DFT results

Compound  Space group  Functional  Remark  Result
CaTiN2  Pmmn, No. 59  r²SCAN  -  D_calc 3.60 g/cm³; energy relative to the most stable decomposition products -93 meV atom⁻¹; E_coh per atom 5.73 eV per atom
a-ITZO (In:Sn:Zn = 52:28:20)  -  r²SCAN+rVV10  a learned potential made the glass  material density 6.583 g/cm³; Young's modulus 114.789 GPa; average coordination number of the cations 5.460; mean bond distance 2.104 Å; energy of formation from the elements -1.747 eV per atom
ZnSn2As2  I4_1/amd, No. 141  r²SCAN+rVV10  -  D_calc 5.57 g/cm³; energy relative to the most stable decomposition products 61 meV atom⁻¹; E_coh per atom 3.08 eV per atom; DOS at the Fermi level 0.10 per eV per atom
a-Ge-S-Te-Sb (30 at.% S, 23 at.% Te and 13 at.% Sb, balance Ge)  -  r²SCAN+rVV10  a learned potential made the glass  material density 4.70 g/cm³
a-ZrMgLaON (24.7 at.% Zr, 12.5 at.% Mg, 6.1 at.% La, 28.4 at.% O and 28.4 at.% N)  -  r²SCAN+rVV10  a learned potential made the glass  material density 5.09 g/cm³
Zr2PdAl2  P4/mbm  r²SCAN  elastically unstable  D_calc 6.17 g/cm³
InTi3N3  P4/nmm  r²SCAN  -  D_calc 5.84 g/cm³; energy relative to the most stable decomposition products 92 meV atom⁻¹; E_coh per atom 5.98 eV per atom; DOS at the Fermi level 0.38 per eV per atom
ScSbN  Pmma, No. 51  r²SCAN+rVV10  -  D_calc 5.57 g/cm³; energy relative to the most stable decomposition products 49 meV atom⁻¹; E_coh per atom 5.39 eV per atom; DOS at the Fermi level 0.07 per eV per atom
Cd2GeSiN4  I-4, No. 82  r²SCAN  -  D_calc 6.395 g/cm³; average distance from each atom to its closest neighbor 1.894 Å; lattice parameter a 4.861 Å; c-axis lattice parameter 8.387 Å; mean distance d_avg of the 4 nearest atoms from the Cd site 2.271 Å
La11In6Ge4  I4/mmm, No. 139  r²SCAN  -  D_calc 6.54 g/cm³
ScZr4TiPb4  P4/m  r²SCAN  -  D_calc 9.076 g/cm³; average distance from each atom to its closest neighbor 2.928 Å; lattice parameter a 7.648 Å; c-axis lattice parameter 4.024 Å; mean distance d_avg of the 9 nearest atoms from the Pb site 3.016 Å
W2TiSe4Te2  P3m1, No. 156  r²SCAN+rVV10  -  D_calc 7.847 g/cm³; average distance from each atom to its closest neighbor 2.610 Å; lattice parameter a 3.398 Å; c-axis lattice parameter 20.88 Å; mean distance d_avg of the 6 nearest atoms from the Ti site 2.728 Å